Computed values

We ran r2SCAN on BaZnO (Cmcm, no. 63) and found that its unit cell volume (156 atoms) is 2975 Å³ and its volume per atom is 19.07 Å³.
When PbSb₂Te₄ (R-3m, no. 166) is calculated with LDA, the unit cell volume (hexagonal axes) is 660.0 Å³ and the number of atoms in the cell is 21.
We ran MACE-MPA-0 (machine-learned potential) on Pt₇FeNi₈ (Fmmm, no. 69) and found that its unit cell volume (Z = 4) is 845.7 Å³ and its volume per atom is 13.21 Å³.
We ran BEEF-vdW on Fe₃GaSb₂ (P6/mmm, no. 191) and found that its unit cell volume is 103.7 Å³ and its number of atoms in the cell is 6.
We ran PET-OMat-S (machine-learned potential) on Pd₄In₃Sn₃ (P2/c, no. 13) and found that its unit cell volume (Z = 2) is 425.0 Å³.
When Sr₂Pt₃AgSb₄ (P-4m2, no. 115) is calculated with r2SCAN, the unit cell volume is 239.0 Å³, the number of formula units Z is 1 and the volume per atom is 23.90 Å³.
We ran r2SCAN on SnTa3Se6 (P63/mcm) and found that its unit cell volume is 478.6 Å³ and its number of atoms in the cell is 20.
When CaNpF₆ (P-6m2, no. 187) is calculated with r²SCAN+rVV10, the unit cell volume is 97.12 Å³, the number of atoms in the cell is 8 and the volume per atom is 12.14 Å³.
When zinc selenate (P2/c, no. 13) is calculated with CHGNet 0.3.0 (machine-learned potential), the unit cell volume (12 atoms) is 127.1 Å³.
When C₁₂H₂₆O₂ (P2₁/c, no. 14) is calculated with r²SCAN+rVV10, the unit cell volume (80 atoms) is 565.6 Å³.
We ran rev-vdW-DF2 on Pb₃As₂ (R-3m, no. 166) and found that its unit cell volume (hexagonal axes, 15 atoms) is 421.9 Å³ and its volume per atom is 28.13 Å³.
When Mg₂TeO₅ (C2/c, no. 15) is calculated with r2SCAN, the unit cell volume is 352.6 Å³, the number of formula units Z is 4 and the volume per atom is 11.02 Å³.
We ran OFR2 on Ti₃ZnAlIn (I4/mmm, no. 139) and found that its unit cell volume (Z = 4) is 394.3 Å³ and its volume per atom is 16.43 Å³.
When Y2ScInN4 (Pmmm) is calculated with r2SCAN, the unit cell volume is 107.7 Å³ and the number of formula units Z is 1.
When ZnBe₃Se₄ (Pm, no. 6) is calculated with r²SCAN+rVV10, the unit cell volume is 147.0 Å³ and the number of atoms in the cell is 8.
When ThAg5 (F-43m) is calculated with r2SCAN, the unit cell volume is 480.2 Å³ and the number of atoms in the cell is 24.
We ran r²SCANh on eulytite (bismuth orthosilicate) and found that its unit cell volume is 1092 Å³, its number of atoms in the cell is 76 and its volume per atom is 14.37 Å³.
When Ni₂GaS₃ (Cm, no. 8) is calculated with MACE-MPA-0 (machine-learned potential), the unit cell volume is 421.9 Å³, the number of formula units Z is 4 and the volume per atom is 17.58 Å³.
We ran PET-MAD-S 1.6 (machine-learned potential) on K2Na3Br5 (I4/mmm) and found that its unit cell volume (20 atoms) is 608.7 Å³.
We ran PET-OMat-S (machine-learned potential) on SiGe5N8 (Pm) and found that its unit cell volume is 172.7 Å³ and its number of formula units Z is 1.
When WSSe (P-6m2, no. 187) is calculated with LDA, the unit cell volume (6 atoms) is 109.6 Å³.
When Ni₂GeSi (Pmn2₁, no. 31) is calculated with SevenNet-l3i5 (machine-learned potential), the unit cell volume is 102.9 Å³, the number of formula units Z is 2 and the volume per atom is 12.86 Å³.
When Rb2Zn3O4 (C2/c) is calculated with r2SCAN, the unit cell volume is 555.5 Å³ and the number of formula units Z is 4.
When MoPt₈ (I4/mmm, no. 139) is calculated with EAM (force field), the unit cell volume is 272.4 Å³ and the number of atoms in the cell is 18.
When Sr₂NbSnO₆ (P4/mmm, no. 123) is calculated with MACE-MPA-0 (machine-learned potential), the unit cell volume (Z = 1) is 138.5 Å³.
When Zr4AuC2P (P-6m2) is calculated with r2SCAN, the unit cell volume (8 atoms) is 131.4 Å³ and the volume per atom is 16.42 Å³.
We ran r2SCAN on WRhCo₂ (P4/mmm, no. 123) and found that its unit cell volume is 49.62 Å³ and its number of atoms in the cell is 4.
When MgHgF4 (P4/mmm) is calculated with SevenNet-0 (machine-learned potential), the unit cell volume (6 atoms) is 75.24 Å³ and the volume per atom is 12.54 Å³.
When ZnHgTe₂ (P3m1, no. 156) is calculated with vdW-DF-cx, the unit cell volume is 126.1 Å³ and the number of formula units Z is 1.
We ran MACE-MPA-0 (machine-learned potential) on Ti₂Co₄ZnAl (P4/mmm, no. 123) and found that its unit cell volume (Z = 1) is 98.98 Å³ and its volume per atom is 12.37 Å³.
When Ba₃Al₂Si₄ (P-3m1, no. 164) is calculated with r2SCAN, the unit cell volume (9 atoms) is 243.7 Å³.
When B₄P₃Sb (Amm2, no. 38) is calculated with GFN1-xTB (tight binding), the unit cell volume is 209.7 Å³ and the number of formula units Z is 2.